First-principles data

Task: estimate the PBEsol+DMFT result for TaVAl in Imma.
Answer: Sommerfeld coefficient 6.672 mJ/(mol K²)

Task: estimate the r2SCAN meta-GGA result for Sc7In in Fm-3m.
Answer: E_hull 99 meV per atom, crystal binding energy relative to isolated atoms 3.92 eV per atom, density of states at the Fermi level 0.83 per eV per atom, band-structure Sommerfeld coefficient γ_band 15.68 mJ/(mol K²) and ρ_calc 3.68 g cm⁻³

Q: What does r2SCAN+rVV10 give for C8H16N2O8S2 in P-1?
A: The lattice vibrational entropy at 50 K is 40 J/(mol K), the lattice vibrational entropy at 100 K is 126 J/(mol K), the lattice vibrational entropy at 200 K is 281 J/(mol K), the lattice vibrational entropy at 298 K is 410 J/(mol K), the lattice vibrational entropy at 600 K is 731 J/(mol K) and the lattice vibrational entropy at 1000 K is 1055 J/(mol K).

Task: estimate the PET-OMAD-S (machine-learned potential) result for PdCu2Al in P4/mmm.
Answer: frequency of the lowest Γ-point optical mode (negative values denote imaginary frequencies) 140.4 cm^-1, coefficient of linear expansion at room temperature averaged over the three principal axes 12.17 ppm/K, Grüneisen constant γ at room temperature 1.834, constant-pressure heat capacity at room temperature 95.20 J/(mol K) and standard entropy at 298.15 K 127.28 J/(mol K)

Q: What does r2SCAN meta-GGA give for HfTaNb14 in Cmmm?
A: The E_hull is 19 meV per atom, the crystal binding energy relative to isolated atoms is 6.51 eV per atom, the density of states at the Fermi level is 1.40 per eV per atom, the band-structure Sommerfeld coefficient γ_band is 52.6 mJ/(mol K²), the ρ_calc is 9.44 g cm⁻³ and the energy of formation including the spin-orbit interaction is 0.017 eV per atom.

Q: What does PET-MAD, harmonic, at constant volume, on a structure that the potential relaxed and DFT didn't give for MgCoSb6 in P-1?
A: The constant-volume heat capacity CV at 298 K (MLIP, harmonic approximation) is 191.2 J/(mol K).

Q: What does r2SCAN meta-GGA give for CrMnRhGe in F-43m?
A: The E_hull is 50 meV per atom, the crystal binding energy relative to isolated atoms is 4.36 eV per atom, the density of states at the Fermi level is 0.42 per eV per atom, the band-structure Sommerfeld coefficient γ_band is 4.00 mJ/(mol K²) and the ρ_calc is 8.56 g cm⁻³.

Task: estimate the r2SCAN meta-GGA result for ZrTiCo in P21/m.
Answer: E_hull 147 meV per atom, crystal binding energy relative to isolated atoms 5.16 eV per atom, density of states at the Fermi level 0.82 per eV per atom, band-structure Sommerfeld coefficient γ_band 5.82 mJ/(mol K²) and ρ_calc 6.42 g cm⁻³

Task: estimate the r2SCAN meta-GGA result for Li6MgSn2 in Pnnm.
Answer: E_hull 38 meV per atom, crystal binding energy relative to isolated atoms 2.34 eV per atom, density of states at the Fermi level 0.11 per eV per atom, band-structure Sommerfeld coefficient γ_band 2.43 mJ/(mol K²), ρ_calc 3.13 g cm⁻³ and energy of formation including the spin-orbit interaction -0.374 eV per atom

Q: What does r2SCAN meta-GGA give for Ag3Au4Ga4 in P-1?
A: The E_hull is 79 meV per atom, the crystal binding energy relative to isolated atoms is 3.14 eV per atom, the density of states at the Fermi level is 0.29 per eV per atom, the band-structure Sommerfeld coefficient γ_band is 7.5 mJ/(mol K²), the ρ_calc is 12.13 g cm⁻³ and the energy of formation including the spin-orbit interaction is -0.090 eV per atom.

Q: What does r2SCAN meta-GGA give for Cu2SiSe3 in Cc?
A: The molar heat capacity at constant volume at 50 K is 48.6 J/(mol K), the molar heat capacity at constant volume at 100 K is 93.6 J/(mol K), the molar heat capacity at constant volume at 200 K is 127.8 J/(mol K), the molar heat capacity at constant volume at 298 K is 138.6 J/(mol K), the molar heat capacity at constant volume at 600 K is 146.4 J/(mol K) and the molar heat capacity at constant volume at 1000 K is 148.8 J/(mol K).

Task: estimate the r2SCAN+U result for BaSn2VF8 in P-1.
Answer: lattice vibrational entropy at 50 K 43 J/(mol K), lattice vibrational entropy at 100 K 122 J/(mol K), lattice vibrational entropy at 200 K 262 J/(mol K), lattice vibrational entropy at 298 K 364 J/(mol K), lattice vibrational entropy at 600 K 560 J/(mol K) and lattice vibrational entropy at 1000 K 710 J/(mol K)

Q: What does r2SCAN meta-GGA give for CaBe2Ge2-type UCo2P2?
A: The lattice vibrational entropy at 50 K is 9.0 J/(mol K), the lattice vibrational entropy at 100 K is 36.0 J/(mol K), the lattice vibrational entropy at 200 K is 90.5 J/(mol K), the lattice vibrational entropy at 298 K is 132.0 J/(mol K), the lattice vibrational entropy at 600 K is 213.5 J/(mol K) and the lattice vibrational entropy at 1000 K is 276.0 J/(mol K).

Task: estimate the r2SCAN+rVV10 result for Zr2AsSe6 in C2/m.
Answer: E_hull 108 meV per atom, crystal binding energy relative to isolated atoms 4.47 eV per atom, density of states at the Fermi level 0.44 per eV per atom, band-structure Sommerfeld coefficient γ_band 9.27 mJ/(mol K²) and ρ_calc 5.31 g cm⁻³

Q: What does GGA-PBEsol give for Pb3SnSe4 in Cmmm?
A: The frequency of the lowest Γ-point optical mode (negative values denote imaginary frequencies) is 35.66 cm^-1, the coefficient of linear expansion at room temperature averaged over the three principal axes is 18.64 ppm/K, the Grüneisen constant γ at room temperature is 2.089, the constant-pressure heat capacity at room temperature is 203.20 J/(mol K) and the standard entropy at 298.15 K is 394.72 J/(mol K).

Q: What does r2SCAN+rVV10 give for non-crystalline Zn–Sn–O (27.1 at.% Zn, 15.3 at.% Sn and 57.6 at.% O) (remark: a learned potential made the glass)?
A: The vibrational entropy (300 K) is 2.63 k_B per atom and the E_ZPE is 62.1 meV per atom.

Task: estimate the PBEsol+DMFT result for the (0001) facet of V3C2 in R-3c (4.6 Å film).
Answer: Sommerfeld coefficient 10.345 mJ/(mol K²)

Task: estimate the r2SCAN meta-GGA result for Hf3Zr2Pt3 in P63/mcm.
Answer: E_hull 23 meV per atom, crystal binding energy relative to isolated atoms 6.85 eV per atom, density of states at the Fermi level 0.66 per eV per atom, band-structure Sommerfeld coefficient γ_band 12.48 mJ/(mol K²), ρ_calc 13.9 g cm⁻³ and energy of formation including the spin-orbit interaction -0.927 eV per atom

Q: What does PBEsol+DMFT give for Hf3ZrFe4 in P4/mmm?
A: The Sommerfeld coefficient is 11.136 mJ/(mol K²).

Task: estimate the r2SCAN meta-GGA result for 2H-AgNiO2 in P63/mmc.
Answer: E_hull 0.0 meV per atom, crystal binding energy relative to isolated atoms 4.11 eV per atom, density of states at the Fermi level 0.38 per eV per atom, band-structure Sommerfeld coefficient γ_band 3.60 mJ/(mol K²) and ρ_calc 7.29 g cm⁻³

Task: estimate the r2SCAN meta-GGA result for Ba3PdIn3 in C2/m.
Answer: E_hull 44 meV per atom, crystal binding energy relative to isolated atoms 3.07 eV per atom, density of states at the Fermi level 0.75 per eV per atom, band-structure Sommerfeld coefficient γ_band 12.32 mJ/(mol K²) and ρ_calc 5.79 g cm⁻³

Q: What does r2SCAN meta-GGA give for Ca13Ga14 in C2/m?
A: The E_hull is 22 meV per atom, the crystal binding energy relative to isolated atoms is 3.00 eV per atom, the density of states at the Fermi level is 0.40 per eV per atom, the band-structure Sommerfeld coefficient γ_band is 25.1 mJ/(mol K²) and the ρ_calc is 3.85 g cm⁻³.

As measured, Rh0.75Ru0.25 (alloy, Fm-3m) has a Sommerfeld coefficient of 4.385 mJ/(mol K²) (low-temperature specific heat).
Q: What does PBEsol+DMFT give for RuRh3 in P-6m2?
A: The Sommerfeld coefficient is 14.972 mJ/(mol K²).

Task: estimate the r2SCAN+rVV10 result for non-crystalline Zn–In–O (23.7 at.% Zn, 21 at.% In and 55.3 at.% O) (remark: a learned potential made the glass).
Answer: vibrational entropy (300 K) 2.78 k_B per atom and E_ZPE 58.3 meV per atom

Task: estimate the r2SCAN meta-GGA result for Li4TaO5 in I4/m.
Answer: E_hull 110 meV per atom, crystal binding energy relative to isolated atoms 5.22 eV per atom, density of states at the Fermi level 0.21 per eV per atom, band-structure Sommerfeld coefficient γ_band 4.9 mJ/(mol K²), ρ_calc 5.31 g cm⁻³ and energy of formation including the spin-orbit interaction -2.376 eV per atom

Task: estimate the r2SCAN meta-GGA result for MgPd8Al2 in Immm.
Answer: E_hull 38 meV per atom, crystal binding energy relative to isolated atoms 4.39 eV per atom, density of states at the Fermi level 0.30 per eV per atom, band-structure Sommerfeld coefficient γ_band 7.8 mJ/(mol K²) and ρ_calc 9.31 g cm⁻³

Q: What does r2SCAN+rVV10 give for Na3Pu3SbSe8 in R-3m?
A: The E_hull is 22 meV per atom, the crystal binding energy relative to isolated atoms is 4.04 eV per atom, the density of states at the Fermi level is 0.72 per eV per atom, the band-structure Sommerfeld coefficient γ_band is 25.6 mJ/(mol K²), the ρ_calc is 6.29 g cm⁻³ and the energy of formation including the spin-orbit interaction is -1.444 eV per atom.

Task: estimate the r2SCAN meta-GGA result for Y4SnC2Bi in P-6m2.
Answer: E_hull 95 meV per atom, crystal binding energy relative to isolated atoms 5.36 eV per atom, density of states at the Fermi level 0.38 per eV per atom, band-structure Sommerfeld coefficient γ_band 7.12 mJ/(mol K²), ρ_calc 6.48 g cm⁻³ and energy of formation including the spin-orbit interaction -0.697 eV per atom

Task: estimate the PBEsol+DMFT result for Ta2W2Co in I4/mmm (remark: not the ground state).
Answer: Sommerfeld coefficient 23.470 mJ/(mol K²)

Q: What does PBEsol+DMFT give for the (100) facet of ThCr2Si2-type SrRh2As2 (4.0 Å film)?
A: The Sommerfeld coefficient is 17.730 mJ/(mol K²).

Task: estimate the r2SCAN meta-GGA result for MgAuGe in F-43m.
Answer: E_hull 50 meV per atom, crystal binding energy relative to isolated atoms 3.36 eV per atom, density of states at the Fermi level 0.34 per eV per atom, band-structure Sommerfeld coefficient γ_band 2.43 mJ/(mol K²), ρ_calc 8.22 g cm⁻³ and energy of formation including the spin-orbit interaction -0.382 eV per atom

Task: estimate the r2SCAN meta-GGA result for Cr5RhIr6 in Immm.
Answer: crystal binding energy relative to isolated atoms 5.71 eV per atom, density of states at the Fermi level 0.82 per eV per atom, band-structure Sommerfeld coefficient γ_band 23.3 mJ/(mol K²), ρ_calc 15.37 g cm⁻³ and energy of formation including the spin-orbit interaction -0.242 eV per atom